{"compound": "PbxMg1−xSe (x = 0.111)", "space_group": "Fm-3m", "system": "random alloy", "method": "r2SCAN+rVV10", "⟨d_NN(Pb–Se)⟩ [Å]": 2.94, "⟨d_NN(Mg–Se)⟩ [Å]": 2.76}
{"compound": "Ni0.5Co0.5TiO3", "space_group": "R-3", "system": "random alloy", "method": "r2SCAN+U", "⟨d_NN(Ni–O)⟩ [Å]": 2.08, "⟨d_NN(Co–O)⟩ [Å]": 2.11}
{"compound": "Pb0.886Ge0.114Te", "space_group": "Fm-3m", "system": "random alloy", "method": "r2SCAN+rVV10", "⟨d_NN(Pb–Te)⟩ [Å]": 3.25, "⟨d_NN(Ge–Te)⟩ [Å]": 3.12}
{"compound": "GdxY1−xVO4 (x = 0.75)", "space_group": "I4_1/amd", "system": "random alloy", "method": "r²SCAN", "⟨d_NN(Gd–O)⟩ [Å]": 2.40, "⟨d_NN(Y–O)⟩ [Å]": 2.38}